* Tl<sub>3</sub>BSe<sub>3</sub> (space group P2<sub>1</sub>/m), Be at the B position (Be<sub>B</sub>): HSE06 (−/0) level relative to the valence band maximum 0.00 eV, (−/0) level's depth below the conduction band minimum 1.23 eV
* GaSr<sub>3</sub>N<sub>3</sub> (space group P6<sub>3</sub>/m), Mn at the Ga position (Mn<sub>Ga</sub>): r²SCAN with HSE06 band edges (remark: further charges may be stable; Its formation energy is below zero at every Fermi level, so either the crystal takes up this defect in bulk, or a competing phase that would limit it isn't listed) (+/2+) level relative to the valence band maximum 0.83 eV, (+/2+) level's depth below the conduction band minimum 0.59 eV
* Bi2SiO5 (space group Cmc21), O vacancy, site 8b at 0.25 0.49 0.22: DD-RSH-CAM (remark: further charges may be stable) (0/2+) level relative to the valence band maximum 3.17 eV, (0/2+) level's depth below the conduction band minimum 1.76 eV
* Zr<sub>3</sub>O<sub>3</sub>N<sub>2</sub> (space group Cm), native N interstitial (N<sub>i</sub>): r²SCAN with HSE06 band edges (remark: further charges may be stable) (+/3+) level relative to the valence band maximum 1.32 eV, (+/3+) level's depth below the conduction band minimum 2.56 eV, (0/+) level relative to the valence band maximum 1.41 eV, (0/+) level's depth below the conduction band minimum 2.47 eV, (−/0) level relative to the valence band maximum 1.83 eV, (−/0) level's depth below the conduction band minimum 2.05 eV
* brownmillerite-type In<sub>2</sub>Sr<sub>2</sub>O<sub>5</sub>, La at the Sr position (La<sub>Sr</sub>): HSE06 (0/+) level relative to the valence band maximum 2.28 eV, (0/+) level's depth below the conduction band minimum 0.03 eV
* MgGa4O7 (space group C2/c), Cl on O's site, site 8f at 0.1 0.24 0.61: HSE06 (−/+) level relative to the valence band maximum 4.31 eV, (−/+) level's depth below the conduction band minimum 0.19 eV
* SrMgSbF (space group P4/nmm), Mg vacancy: HSE06 (remark: further charges may be stable) (0/2+) level relative to the valence band maximum 0.20 eV, (0/2+) level's depth below the conduction band minimum 1.48 eV, (2−/0) level relative to the valence band maximum 0.41 eV, (2−/0) level's depth below the conduction band minimum 1.27 eV
* Cd<sub>3</sub>HgSe<sub>4</sub> (space group P-43m), In at the Cd position (In<sub>Cd</sub>): DD-RSH-CAM (0/+) level relative to the valence band maximum 1.44 eV, (0/+) level's depth below the conduction band minimum 0.00 eV
* sapphire (alumina), Cl–Zr defect pair (Cl<sub>O</sub>–Zr<sub>Al</sub>): HSE06 (remark: Cl_O–Zr_Al(-1) has rearranged away from the named sites; the host may rearrange around Cl_O–Zr_Al(-1); Cl_O–Zr_Al(-2) has rearranged away from the named sites; the host may rearrange around Cl_O–Zr_Al(-2)) (2−/−) level relative to the valence band maximum 8.00 eV, (2−/−) level's depth below the conduction band minimum 0.10 eV
* MgGeTeO6 (space group P-31c), Al on Ge's site: r²SCAN with HSE06 band edges (remark: further charges may be stable) (−/0) level relative to the valence band maximum 1.68 eV, (−/0) level's depth below the conduction band minimum 3.05 eV
* ZrCaGeO<sub>5</sub> (space group P-1), Al at the Zr position (Al<sub>Zr</sub>), Wyckoff position 1a (0, 0, 0): r²SCAN with HSE06 band edges (remark: further charges may be stable) (−/0) level relative to the valence band maximum 1.82 eV, (−/0) level's depth below the conduction band minimum 3.84 eV
* C<sub>20</sub>H<sub>10</sub>BF<sub>2</sub>N<sub>3</sub>S<sub>4</sub> (space group P-1), S vacancy defect (Vac<sub>S</sub>): HSE06 (0/+) level relative to the valence band maximum 0.27 eV, (0/+) level's depth below the conduction band minimum 2.13 eV
* Si2N2O (space group Cmc21), F on O's site next to a vacancy of O: HSE06 (+/3+) level relative to the valence band maximum 0.87 eV, (+/3+) level's depth below the conduction band minimum 5.74 eV, (−/+) level relative to the valence band maximum 3.84 eV, (−/+) level's depth below the conduction band minimum 2.77 eV, (2−/−) level relative to the valence band maximum 6.00 eV, (2−/−) level's depth below the conduction band minimum 0.60 eV
* spinel Sc<sub>2</sub>ZnO<sub>4</sub>, F at the O position (F<sub>O</sub>): r²SCAN with HSE06 band edges (0/+) level relative to the valence band maximum 4.85 eV, (0/+) level's depth below the conduction band minimum 0.03 eV
* HP2-silicon disulfide (space group P2<sub>1</sub>/c), H at an interstitial site (H<sub>i</sub>): r²SCAN with HSE06 band edges (−/+) level relative to the valence band maximum 2.34 eV, (−/+) level's depth below the conduction band minimum 1.52 eV
* TiAl<sub>2</sub>MgO<sub>6</sub> (space group R3), Sc at the Mg position (Sc<sub>Mg</sub>): r²SCAN with HSE06 band edges (remark: further charges may be stable) (0/+) level relative to the valence band maximum 4.04 eV, (0/+) level's depth below the conduction band minimum 1.20 eV